Calculated properties

formula	space group	functional	remark	Pugh ratio (K/G)	longitudinal acoustic velocity [km/s]	shear sound velocity [km/s]	average speed of sound [km/s]	Debye temp. [K]	κph,min [W/(m K)]
Ga1 Y1 Zr2	Cmcm	DFT-r2SCAN	metallic, and in good metals electrons carry most of the heat	2.27	4.42	2.33	2.60	270	0.61
ZrPdPtIn	F-43m	DFT-r2SCAN	metallic, and in good metals electrons carry most of the heat	5.15	4.20	1.65	1.87	213	0.61
δ-zinc chloride	-	r2SCAN+rVV10	-	1.73	3.00	1.71	1.90	196	0.43
Ho3Pt2Ga9	Immm	DFT-r2SCAN	metallic, and in good metals electrons carry most of the heat	1.69	4.27	2.46	2.73	310	0.74
Ca2 Mg17	R-3m	DFT-r2SCAN	metallic, and in good metals electrons carry most of the heat	1.45	6.26	3.76	4.16	423	0.90
C2 Rh1 U2	I4/mmm	DFT-r2SCAN	metallic, and in good metals electrons carry most of the heat	2.98	4.26	2.05	2.30	277	0.76
Cu3 Mn1 Te4	P-43m	r2SCAN+rVV10	metallic, and in good metals electrons carry most of the heat	2.64	3.02	1.51	1.70	176	0.41
Au1 C1 Hf2	Cmcm	DFT-r2SCAN	metallic, and in good metals electrons carry most of the heat	2.77	4.28	2.11	2.37	280	0.74
Cs2LiVO4	Cmc21	DFT-r2SCAN	-	2.75	3.37	1.67	1.87	209	0.53
LiHSO4	P21/c	r2SCAN+rVV10	-	2.03	4.25	2.31	2.58	347	1.0
Ca1 Co1 Mg14 O16	Pmmm	r2SCAN+U	-	1.32	9.34	5.73	6.32	885	2.6
Ge1 Pt7	Fm-3m	DFT-r2SCAN	metallic, and in good metals electrons carry most of the heat	5.46	3.99	1.53	1.73	208	0.64